- TaBiOF6 (P21, no. 4): r²SCAN unit cell volume (18 atoms) 288.0 Å³
- RuBa3H6O (P4/mbm, no. 127): r²SCAN unit-cell volume (Z = 2) 319.9 Å³, volume per atom 14.54 Å³
- AlBN2 (Pmn21, no. 31): LDA volume of the unit cell 62.73 Å³, number of atoms in the cell 8, volume per atom 7.841 Å³
- BaSrRu2O6 (P4/mmm): SevenNet-0 (machine-learned potential) cell volume (10 atoms) 130.2 Å³
- PtNiCo2 (P4/mmm, no. 123): r²SCAN volume of the conventional unit cell 48.16 Å³, number of atoms in the cell 4
- AuCu (I41/amd): HSE06 cell volume V 119.5 Å³, number of atoms in the cell 8, volume per atom 14.94 Å³
- ZnFe8Hf3 (R3m, no. 160): r²SCAN unit cell volume (hexagonal axes, Z = 3) 504.0 Å³
- NiLa2P (Cmcm, no. 63): r²SCAN cell volume (16 atoms) 421.9 Å³
- RhScP (P63/mmc, no. 194): r²SCAN conventional cell volume 99.30 Å³, number of formula units Z 2
- BiZnP (P3m1, no. 156): PBEsol volume of the conventional unit cell (Z = 1) 62.41 Å³
- TlPaS3 (Pnma): r2SCAN+rVV10 unit cell volume 543.0 Å³, number of formula units Z 4, volume per atom 27.15 Å³
- CaLiAuAl (Cmc21): PET-OMat-S (machine-learned potential) unit-cell volume (Z = 4) 341.9 Å³
- elpasolite-type NaK2GaF6 (Fm-3m): PET-MAD-S 1.6 (machine-learned potential) unit cell volume (40 atoms) 553.1 Å³
- BaCu2O2 (I41/amd): rigid-ion Morse (force field) (remark: doubtful: it relaxed to a cell whose proportions differ from the given one's by over 8%) volume of the conventional unit cell (Z = 4) 320.9 Å³, volume per atom 16.04 Å³
- barium hexaboride (BaB6) (Pm-3m, no. 221): r²SCAN unit cell volume (7 atoms) 77.81 Å³
- TiHfAuO5 (Pbcn, no. 60): r2SCAN+U volume of the conventional unit cell (Z = 8) 810.9 Å³
- ZnTlKI4 (P21/m, no. 11): r2SCAN+rVV10 unit cell volume 548.2 Å³, number of formula units Z 2
- TiZr3As2P2 (P3m1, no. 156): r²SCAN unit cell volume 149.3 Å³, number of formula units Z 1, volume per atom 18.66 Å³
- Ni3Zr2Hf (P4/mmm, no. 123): PBEsol unit cell volume (6 atoms) 94.52 Å³
- Fe5Ge (C2/m, no. 12): HSE06 (remark: doubtful) unit-cell volume (12 atoms) 150.8 Å³
- AlMo (P4/nmm, no. 129): PBE unit cell volume (4 atoms) 61.76 Å³
- Ga4TeSeS2 (Cm, no. 8): PET-OMat-S+D3(BJ) (machine-learned potential) cell volume V 395.9 Å³, number of formula units Z 2
- Fr2RbH3 (I4/mmm): revTPSS volume of the conventional unit cell (12 atoms) 382.8 Å³, volume per atom 31.90 Å³
- Ge9C (R3m, no. 160): r²SCAN volume of the conventional unit cell (hexagonal axes, Z = 3) 621.2 Å³, volume per atom 20.71 Å³